Computed values

Cd3(AsO4)2 (P2_1/c, #14), molybdenum substitutional on arsenic (MoAs), Wyck. 4e, frac. coords [0.39, 0.09, 0.19] | r²SCAN with HSE06 band edges (remark: further charges may be stable) | trap depth E_c − E_t (+1/0) 0.04 eV
Ca4SiN4 (P2_1/c, #14), interstitial nitrogen (N_i) | r²SCAN with HSE06 band edges (remark: further charges may be stable) | trap depth E_c − E_t (+2/+1) 2.10 eV | trap level E_t − E_v (0/−1) 1.49 eV | trap depth E_c − E_t (0/−1) 0.98 eV
Ni2Sc2O7 (Fd-3m), interstitial Ni | r²SCAN with HSE06 band edges (remark: further charges may be stable) | trap depth E_c − E_t (+4/+3) 1.67 eV | trap depth E_c − E_t (+3/+2) 1.34 eV
Th2Se5 (Pbcn, #60), bromine substitutional on selenium (BrSe), 4c site (0, 0.75, 0.25) | r²SCAN with HSE06 band edges (remark: further charges may be stable) | trap depth E_c − E_t (+1/0) 0.00 eV
β-Ga2O3 (C2/m, #12), bromine substitutional on oxygen (BrO), Wyckoff site 4i, x = 0.16, y = 0, z = 0.61 | r²SCAN with HSE06 band edges (remark: further charges may be stable) | trap depth E_c − E_t (+1/0) 0.03 eV
amorphous N0.5714Si0.4286, carbon substitutional on nitrogen (CN), site-averaged | HSE06 hybrid DFT (remark: this method failed its lab check in oxides; a learned potential made the glass) | trap depth E_c − E_t (+2/+1) 4.16 eV
RbPt2S3 (R-3m, #166), sulfur vacancy defect (VS) | DD-RSH-CAM | trap depth E_c − E_t (+2/+1) 2.39 eV | trap level E_t − E_v (+1/0) 0.51 eV | trap depth E_c − E_t (+1/0) 2.09 eV | trap level E_t − E_v (0/−1) 2.15 eV | trap depth E_c − E_t (0/−1) 0.44 eV
scheelite LuVO4, vanadium vacancy defect (Va_V) | HSE06 hybrid DFT (remark: further charges may be stable) | trap depth E_c − E_t (−2/−5) 0.96 eV
ZnInGaO4 (R3m, #160), hydrogen substitutional on oxygen (HO), Wyckoff position 3a (0, 0, 0.36) | r²SCAN with HSE06 band edges (remark: further charges may be stable) | trap depth E_c − E_t (+1/0) 0.03 eV
ZnBeGe2N4 (I-4, #82), beryllium vacancy defect (VBe) | HSE06 hybrid DFT (remark: further charges may be stable) | trap depth E_c − E_t (+2/0) 3.18 eV | trap level E_t − E_v (0/−1) 0.91 eV | trap depth E_c − E_t (0/−1) 2.91 eV
Sr3WO6 (R-3, #148), carbon substitutional on oxygen (CO), 18f (0.03, 0.18, 0.41) | r²SCAN with HSE06 band edges (remark: further charges may be stable) | trap depth E_c − E_t (+4/+3) 4.09 eV | trap level E_t − E_v (+3/+2) 1.86 eV | trap depth E_c − E_t (+3/+2) 2.87 eV | trap level E_t − E_v (+2/+1) 2.54 eV | trap depth E_c − E_t (+2/+1) 2.19 eV
BaV8O21 (P-1, #2), fluorine substitutional on oxygen (F_O), Wyckoff site 2i, x = 0.32, y = 0.69, z = 0.74 | r²SCAN with HSE06 band edges (remark: further charges may be stable) | trap depth E_c − E_t (+1/0) 0.05 eV
YSc3O6 (Ia-3, #206), nitrogen substitutional on oxygen (NO) | r²SCAN with HSE06 band edges (remark: further charges may be stable) | trap depth E_c − E_t (+3/+2) 5.01 eV | trap level E_t − E_v (+2/0) 1.66 eV | trap depth E_c − E_t (+2/0) 3.75 eV | trap level E_t − E_v (0/−1) 2.16 eV | trap depth E_c − E_t (0/−1) 3.25 eV
Ba3ZnNb2O9 (P-3m1, #164), nitrogen substitutional on oxygen (NO), Wyckoff site 6i, x = 0.17, y = 0.83, z = 0.68 | r²SCAN with HSE06 band edges (remark: further charges may be stable) | trap depth E_c − E_t (+3/+2) 3.14 eV | trap level E_t − E_v (+2/−1) 1.70 eV | trap depth E_c − E_t (+2/−1) 2.65 eV